Simulation summary

We ran HSEsol on orthorhombic Al2 Li1 Rb1 Se4 (space group Pma2) and found that its cell volume V is 452.6 Å³ and its number of formula units Z is 2.
We ran LDA on trigonal Al1 N6 Sc3 Y2 (space group P3m1) and found that its conventional cell volume is 137.6 Å³ and its number of formula units Z is 1.